Calculated properties

Within r2SCAN, NbPd₃Zn₂ (space group P4/mmm, No. 123) (remark: metallic, and in good metals electrons carry most of the heat) is found to have a Wiedemann–Franz electronic thermal conductivity at 300 K of 48 W/(m K), a bulk modulus divided by modulus of rigidity of 2.57, a longitudinal sound velocity of 5.11 km s⁻¹, a shear wave velocity of 2.59 km s⁻¹, an average sound velocity of 2.90 km s⁻¹, a Debye characteristic temperature of 353 K and a minimum phonon thermal conductivity of 0.96 W/(m K).

The (111) surface of NbRhIr2 (space group P4/mmm) (ending in NbRhIr2 over NbRhIr2) was studied in r2SCAN, where its E_surf equals 2.7 J/m^2.

NiCu₄Au₂ (space group I4/mmm, No. 139) was studied in r2SCAN, where its main component V_zz of the EFG tensor at Ni equals 0.47 ×10²¹ V/m², its η of the EFG at Ni equals 0.00, its unsigned quadrupole coupling constant (QCC) of Ni equals 1.85 MHz, its highest nuclear quadrupole resonance frequency of nickel equals 0.926 MHz, its main component V_zz of the EFG tensor at Cu equals 2.63 ×10²¹ V/m² and its η of the EFG at Cu equals 0.30.

Within r2SCAN+U, Zn₃V₄(PO₄)₆ (space group P1̄, No. 2) is found to have an elastic constant C24 of 9.7 GPa, an elastic constant C25 of -8.2 GPa, an elastic constant C26 of -1.8 GPa, an elastic constant C34 of 3.2 GPa, an elastic constant C35 of -13.6 GPa and an elastic constant C36 of -3.7 GPa.

Within PBEsol, SrRuOsO₆ (space group P312, No. 149) (remark: doubtful) is found to have a largest local spin magnetic moment μ_spin of 0.753 Bohr magnetons.

Within r2SCAN+rVV10, LiMo₃Se₃ (space group P3̄, No. 147) is found to have an incompressibility of 36 GPa.

Within r2SCAN+rVV10, LaY₂ScSe₆ (space group R3, No. 146) (calculated at 300 K) is found to have a lattice thermal conductivity (k_L) of 1.6 W/(m K), a κ_L (isotopically pure) of 1.7 W/(m K), a lattice contribution to the thermal conductivity with 100 nm grains of 1.1 W/(m K), a phonon thermal diffusivity of 1.2 mm²/s, a C_V of 1.40 MJ/(m³ K) and a heat-capacity-weighted anharmonic phonon linewidth as a percentage of frequency of 2.5.

Within r2SCAN, YAu₆Zn₆ (space group Immm, No. 71) is found to have a worst-axis resistivity scaling figure of merit ρ_0 × λ of 18.2 ×10⁻¹⁶ Ω m².

Ti2Co3CuAl2 (space group Pn-3m) was studied in r2SCAN (remark: the magnetic order is undecided), where its largest atomic magnetic moment equals 1.21 Bohr magnetons, its magnetisation μ_0M equals 0.00 T, its abs(P(E_F)) equals 0.00 % and its energy of the lowest non-ferromagnetic order relative to the ferromagnetic state equals -4 meV per magnetic atom.

Within PBEsol, the (001) surface of K2Na2ThO4 (space group C2/m) (7.1 Å film) is found to have an E_surf of 0.3 J/m^2.

MgZrSb₂ (space group Imm2, No. 44) was studied in r2SCAN+rVV10, where its shortest Mg–Sb distance equals 2.91 Å and its shortest Zr–Sb distance equals 2.91 Å.

VNi₄Pd₃ (space group I4/mmm, No. 139) was studied in r2SCAN, where its color coordinate L* equals 88, its CIELAB a* (+ red, − green) equals 0.00, its b* value equals 1 and its metric chroma C*_ab equals 1.